Calculations on Fe2Sb in P4/nmm, no. 129 with PET-OMat-S (machine-learned potential) (remark: not the ground state) yield a unit cell volume (Z = 2) of 94.49 Å³.
Calculations on Zn2SnO4 in Cmmm with PBEsol yield a volume of the unit cell (Z = 2) of 164.2 Å³ and a volume per atom of 11.73 Å³.
With r2SCAN+D4, we obtain for YAlO3 in Pnma a conventional cell volume of 202.2 Å³, a number of atoms in the cell of 20 and a volume per atom of 10.11 Å³.
Calculations on AsLuO4 in Cmcm, no. 63 with r2SCAN yield a unit-cell volume of 334.6 Å³, a number of formula units Z of 4 and a volume per atom of 13.94 Å³.
With rev-vdW-DF2, we obtain for MnO2Zn in P4mm, no. 99 a volume of the conventional unit cell of 47.52 Å³ and a number of atoms in the cell of 4.
Calculations on Be2F8K3Li in P-3m1, no. 164 with r2SCAN yield a conventional cell volume of 178.8 Å³ and a number of formula units Z of 1.
With r2SCAN, we obtain for Nb2Pd in Fmmm a volume of the unit cell of 201.4 Å³, a number of atoms in the cell of 12 and a volume per atom of 16.78 Å³.
Calculations on AlS in P6_3/mmc, no. 194 with r2SCAN+D4 yield a cell volume (Z = 4) of 175.4 Å³.
With r2SCAN+U+rVV10, we obtain for BiCuNi2O6 in P2_1/c, no. 14 a cell volume (80 atoms) of 855.2 Å³ and a volume per atom of 10.69 Å³.
Calculations on HfMoZnZr in F-43m, no. 216 with PET-OMAD-S (machine-learned potential) yield a cell volume V (16 atoms) of 283.5 Å³.
With HSEsol, we obtain for CuCd2(BF4)2F6 in P-1 a volume of the conventional unit cell of 252.7 Å³ and a number of formula units Z of 1.
Calculations on Ba2Cu3O4F2 in I4/mmm with r2SCAN+U yield a volume of the conventional unit cell of 321.0 Å³ and a number of atoms in the cell of 22.
With r2SCAN, we obtain for TaTcIrAl in P42/mmc a volume of the conventional unit cell of 119.0 Å³, a number of atoms in the cell of 8 and a volume per atom of 14.88 Å³.
With r2SCAN+rVV10, we obtain for Sr4GaSb in Pmn21 a unit cell volume of 434.8 Å³ and a number of atoms in the cell of 12.
Calculations on CNPt2Zr4 in P-3m1, no. 164 with OFR2 yield a unit cell volume (8 atoms) of 126.9 Å³.
With r2SCAN, we obtain for N4TaTbTi in Pnma, no. 62 a cell volume V of 323.7 Å³, a number of atoms in the cell of 28 and a volume per atom of 11.56 Å³.
Calculations on F4K3Rb in Cmmm, no. 65 with r2SCAN+D4 yield a unit cell volume of 313.2 Å³ and a number of formula units Z of 2.
Calculations on MoV in Fd-3m, no. 227 with PBEsol yield a volume of the unit cell (Z = 8) of 225.4 Å³ and a volume per atom of 14.09 Å³.
With r2SCAN, we obtain for Al3CuNa2Si3 in Imm2, no. 44 a unit cell volume (18 atoms) of 334.8 Å³.
With optB86b-vdW, we obtain for Ir a volume of the conventional unit cell of 57.59 Å³, a number of atoms in the cell of 4 and a volume per atom of 14.40 Å³.
With PET-OMat-S (machine-learned potential), we obtain for Li2CuSb in F-43m a volume of the unit cell (Z = 4) of 254.5 Å³ and a volume per atom of 15.91 Å³.
With r2SCAN, we obtain for CsSrMnCrN4 in Pbcm a cell volume V of 536.0 Å³, a number of atoms in the cell of 32 and a volume per atom of 16.75 Å³.
Calculations on C2NbSi in P3m1, no. 156 with PBEsol yield a unit cell volume of 48.65 Å³ and a number of atoms in the cell of 4.
With r2SCAN, we obtain for ordered Si0.5Sn0.5 in P-3m1, no. 164 a unit cell volume (8 atoms) of 217.0 Å³.
With r2SCAN+rVV10, we obtain for Sr4O2TeSe in P4mm a unit cell volume (8 atoms) of 205.0 Å³ and a volume per atom of 25.63 Å³.
With r2SCAN, we obtain for IrLaP in I4_1md, no. 109 a volume of the unit cell of 247.8 Å³, a number of atoms in the cell of 12 and a volume per atom of 20.65 Å³.
With MACE-MPA-0 (machine-learned potential), we obtain for F2O6ScSe2Y in Pm, no. 6 a volume of the unit cell of 194.9 Å³ and a number of atoms in the cell of 12.
With r2SCAN, we obtain for As3SmZn3 in P6_3/mmc, no. 194 a unit cell volume (14 atoms) of 304.1 Å³ and a volume per atom of 21.72 Å³.
Calculations on AlBr6GaPb in R3, no. 146 with optPBE-vdW yield a volume of the conventional unit cell (hexagonal axes, 27 atoms) of 948.3 Å³ and a volume per atom of 35.12 Å³.
With r2SCAN, we obtain for Pb4Se4SnTe in R-3m, no. 166 a volume of the unit cell (hexagonal axes, Z = 3) of 901.9 Å³.
With r2SCAN, we obtain for Y2Th3Pa2Ge2Si11 in Pm a cell volume of 405.2 Å³ and a number of atoms in the cell of 20.
With PBEsol, we obtain for O4SnV in Cmmm, no. 65 a cell volume of 131.3 Å³ and a number of formula units Z of 2.